Computed values

r²SCAN + spin-orbit coupling gives holes in RhTeCl in C2/m (remark: The undoped crystal's own electrons and holes change the coefficient by 10 μV/K or more up to 10¹⁸ per cm³ at 600 K and up to 10¹⁹ at 900 K, and the second set's often at heavier doping and lower temperature too. Those values, of which some even have their sign reversed, hang on the gap, and on giving electrons and holes the same relaxation time. r2SCAN usually makes a gap too narrow. HSE06 gives these bands a gap of 1.63 eV) a S (900 K, doping 1e+18 cm⁻³) of -136 μV K⁻¹, a S (900 K, doping 1e+19 cm⁻³) of 456 μV K⁻¹, a S (900 K, doping 1e+20 cm⁻³) of 364 μV K⁻¹ and a S (900 K, doping 1e+21 cm⁻³) of 173 μV K⁻¹.
r²SCAN + spin-orbit coupling gives valence-band holes in Ca2Ga2Se2S3 in P-3m1 a S (900 K, doping 1e+18 cm⁻³) of 678 μV K⁻¹, a S (900 K, doping 1e+19 cm⁻³) of 482 μV K⁻¹, a S (900 K, doping 1e+20 cm⁻³) of 286 μV K⁻¹ and a S (900 K, doping 1e+21 cm⁻³) of 105 μV K⁻¹.
HSE06 + spin-orbit coupling predicts that valence-band holes in SrSnSeS in Pmm2 has a S (900 K, doping 1e+18 cm⁻³) of 252 μV K⁻¹, a S (900 K, doping 1e+19 cm⁻³) of 306 μV K⁻¹ and a S (900 K, doping 1e+20 cm⁻³) of 163 μV K⁻¹.
HSE06 + spin-orbit coupling gives holes in CdZn4Se5 in I-4m2 a S (900 K, doping 1e+18 cm⁻³) of 656 μV K⁻¹, a S (900 K, doping 1e+19 cm⁻³) of 458 μV K⁻¹, a S (900 K, doping 1e+20 cm⁻³) of 266 μV K⁻¹ and a S (900 K, doping 1e+21 cm⁻³) of 115 μV K⁻¹.
r²SCAN + spin-orbit coupling predicts that valence-band holes in K2PbP4O12 in I-4 has a S (900 K, doping 1e+18 cm⁻³) of 716 μV K⁻¹, a S (900 K, doping 1e+19 cm⁻³) of 518 μV K⁻¹, a S (900 K, doping 1e+20 cm⁻³) of 322 μV K⁻¹ and a S (900 K, doping 1e+21 cm⁻³) of 135 μV K⁻¹.
r²SCAN + spin-orbit coupling predicts that holes in LiBaSb in P63/mmc (remark: The undoped crystal's own electrons and holes change the coefficient by 10 μV/K or more up to 10¹⁸ per cm³ at 900 K, and the second set's often at heavier doping and lower temperature too. Those values hang on the gap, and on giving electrons and holes the same relaxation time. r2SCAN usually makes a gap too narrow. HSE06 gives these bands a gap of 1.04 eV) has a S (900 K, doping 1e+18 cm⁻³) of 436 μV K⁻¹, a S (900 K, doping 1e+19 cm⁻³) of 363 μV K⁻¹, a S (900 K, doping 1e+20 cm⁻³) of 182 μV K⁻¹ and a S (900 K, doping 1e+21 cm⁻³) of 63 μV K⁻¹.
HSE06 + spin-orbit coupling gives valence-band holes in orthorhombic dipotassium sulfate (remark: The holes are so heavy that they may hop rather than move in bands, which the calculation assumes) a S (900 K, doping 1e+18 cm⁻³) of 882 μV K⁻¹, a S (900 K, doping 1e+19 cm⁻³) of 684 μV K⁻¹, a S (900 K, doping 1e+20 cm⁻³) of 486 μV K⁻¹ and a S (900 K, doping 1e+21 cm⁻³) of 288 μV K⁻¹.
r²SCAN + spin-orbit coupling gives valence-band holes in ordered Mg0.125Zn0.875Se in F-43m a S (900 K, doping 1e+18 cm⁻³) of 679 μV K⁻¹, a S (900 K, doping 1e+19 cm⁻³) of 481 μV K⁻¹, a S (900 K, doping 1e+20 cm⁻³) of 288 μV K⁻¹ and a S (900 K, doping 1e+21 cm⁻³) of 124 μV K⁻¹.
r²SCAN + spin-orbit coupling predicts that valence-band holes in SrY2GeN4 in Cmcm has a S (900 K, doping 1e+18 cm⁻³) of 776 μV K⁻¹, a S (900 K, doping 1e+19 cm⁻³) of 580 μV K⁻¹, a S (900 K, doping 1e+20 cm⁻³) of 382 μV K⁻¹ and a S (900 K, doping 1e+21 cm⁻³) of 188 μV K⁻¹.
HSE06 + spin-orbit coupling predicts that valence-band holes in RbLiS in P4/nmm has a S (900 K, doping 1e+18 cm⁻³) of 812 μV K⁻¹, a S (900 K, doping 1e+19 cm⁻³) of 614 μV K⁻¹, a S (900 K, doping 1e+20 cm⁻³) of 418 μV K⁻¹ and a S (900 K, doping 1e+21 cm⁻³) of 231 μV K⁻¹.
HSE06 + spin-orbit coupling gives valence-band holes in BiAsTe3 in P2_1/m a S (900 K, doping 1e+18 cm⁻³) of -77 μV K⁻¹, a S (900 K, doping 1e+19 cm⁻³) of -12 μV K⁻¹, a S (900 K, doping 1e+20 cm⁻³) of 260 μV K⁻¹ and a S (900 K, doping 1e+21 cm⁻³) of 136 μV K⁻¹.
HSE06 + spin-orbit coupling gives valence-band holes in KCd(NO2)3 in R3 a S (900 K, doping 1e+18 cm⁻³) of 799 μV K⁻¹, a S (900 K, doping 1e+19 cm⁻³) of 601 μV K⁻¹, a S (900 K, doping 1e+20 cm⁻³) of 402 μV K⁻¹ and a S (900 K, doping 1e+21 cm⁻³) of 203 μV K⁻¹.